Calculated properties

LaGeSi [I-4m2]; r2SCAN meta-GGA; states at the Fermi level per eV per atom of its element (La 5d) 0.50; states at the Fermi level per eV per atom of its element (La 4f) 0.16; states at the Fermi level per eV per atom of its element (Ge 4s) 0.15; states at the Fermi level per eV per atom of its element (Ge 4p) 0.29; states at the Fermi level per eV per atom of its element (Si 3p) 0.28
AuSn2 [Pnnm], under biaxial strain of +4.5% in the (010) plane, other dimensions fixed; PET-OMat-S (machine-learned potential) (remark: doubtful: it relaxed to a cell whose proportions differ from the given one's by over 8%); energy relative to the unstrained cell 35.18 meV/atom; mean in-plane stress, positive in tension 4.120 GPa
Ca2Ti3O8 [C2/m]; r2SCAN meta-GGA; mean longitudinal polar phonon 76 meV
Cu2CdGeTe3S [Cm], Te vacancy defect, 2a position (0.63, 0, 0.19), optimal growth conditions for forming this defect; r²SCAN+rVV10 with HSE06 band edges (remark: further charges may be stable); formation energy with Fermi level at valence band top (charge 0) 1.70 eV
C7H8O9PbS [P-1]; r²SCAN+rVV10; shear modulus 10.5 GPa; Young's modulus 28.1 GPa; Poisson ratio 0.33; density 3.10 g/cm³; hydrostatic bulk modulus 20.0 GPa; universal anisotropy index 12
(110) Rb2KOCl surface [Cmcm], 7.9 Å thick; DFT (PBEsol); surface ionization energy 1.87 eV
ZrSnO3 [R-3]; BSE on r²SCAN; linear dichroism of the O K edge 1.48 Mb; depth of the O K edge's first peak under the conduction band by the Bethe-Salpeter equation 0.5 eV
Rb2Te2 [Pbam]; r²SCAN+rVV10; formation energy -1.03 eV/atom
TeSe5 [C2]; r²SCAN+rVV10; mean phonon frequency (Te) 97 cm-1; mean phonon frequency (Se) 128 cm-1
YMnAl2 [Cmcm]; r2SCAN meta-GGA; site moments (Y) -0.16 μB; site moments (Mn) 3.60 μB; site moments (Al) -0.06 μB
Rb2Tl2CdBr6 [C2/m]; r²SCAN+rVV10; electron density of states mass 1.9 m_e; effective density of conduction states at 300 K 6.7e+19 per cm³; distance to the next conduction band 0.75 eV; hole mass 1.0 m_e; hole density of states mass 1.6 m_e; effective density of valence states at 300 K 5.2e+19 per cm³
MnTi2O5 [Cmcm]; r²SCAN+U; magnetic moment 0.00 μB/atom
Gd2Co2Zn [Immm]; r2SCAN meta-GGA; magnetic moment 2.73 μB/atom
Cu3Au2Sn [C2/m], -2% biaxial strain parallel to (010); PET-OMAD-S (machine-learned potential); volume 15.2 Å³/atom
ordered PbSn4Se0.5S0.5Te4 [Cmmm]; MACE-MPA-0 (machine-learned potential); formation energy -0.35 eV/atom
marcasite-type NiSb2; r2SCAN meta-GGA; mean energy of a set of vacancies 1.63 eV